PET-OMAD-S+D3(BJ) (machine-learned potential) gives a free-standing 2D crystal of InBi₂SbTe₆ (space group Pm, monoclinic) (1 ML) a cleavage energy of 0.75 J/m².

LDA gives a free-standing 2D crystal of 3R-molybdenum diselenide (1 ML) a cleavage energy of 0.21 J/m².

PET-OMat-S+D3(BJ) (machine-learned potential) gives a sheet of PbHgTe2 (space group R3m) (3 layers) a cleavage energy of 0.36 J/m².

PET-OMAD-S+D3(BJ) (machine-learned potential) gives a free-standing 2D crystal of HfSSe (space group P2/m, monoclinic) (1 ML) a cleavage energy of 0.68 J/m².

PET-OMat-S+D3(BJ) (machine-learned potential) gives a free-standing 2D crystal of BiSbSe₃ (space group R3m, rhombohedral) (1 ML) a cleavage energy of 0.37 J/m².

PBE+D3(BJ) gives a free-standing 2D crystal of antimony phosphide (space group Aem2, orthorhombic) (1 ML) a cleavage energy of 0.69 J/m².

SevenNet-0+D3(BJ) (machine-learned potential) predicts that a free-standing 2D crystal of magnesium alanate (space group P3̄m1, trigonal) (3-layer) has a cleavage energy of 0.39 J/m².

PBE+D3(BJ) gives a free-standing 2D crystal of Sb₂SeTe₂ (space group R3m, rhombohedral) (1 ML) a cleavage energy of 0.48 J/m².

MACE-MPA-0+D3(BJ) (machine-learned potential) predicts that a free-standing 2D crystal of claudetite (arsenic trioxide) (space group P2₁/c, monoclinic) (2-layer) has a cleavage energy of 0.44 J/m².

PBE+D3(BJ) predicts that a free-standing 2D crystal of BiSbI₆ (space group R3, rhombohedral) (3-layer) has a cleavage energy of 0.23 J/m².

r2SCAN gives a free-standing 2D crystal of TiPS₃ (space group R3̄, rhombohedral) (2-layer) (remark: doubtful: it includes the strain energy of another functional's geometry) a cleavage energy of -0.03 J/m².

PBE+D3(BJ) predicts that a free-standing 2D crystal of 1T-hafnium diselenide (space group P3̄m1, trigonal) (1 ML) has a cleavage energy of 0.43 J/m².

PET-OMat-S+D3(BJ) (machine-learned potential) predicts that a free-standing 2D crystal of 1T-hafnium disulfide (2-layer) has a cleavage energy of 0.43 J/m².

PBE+D3(BJ) gives a free-standing 2D crystal of niobium diselenide (space group R3̄m, rhombohedral) (1 ML) a cleavage energy of 0.57 J/m².

PBE+D3(BJ) gives a sheet of SnPtS2Se2 (space group C2/m) (2 layers) a cleavage energy of 0.37 J/m².

PET-OMat-S (machine-learned potential) gives a sheet of PtPBr (space group P3m1) (5 layers) (remark: doubtful: it includes the strain energy of another functional's geometry) a cleavage energy of -0.16 J/m².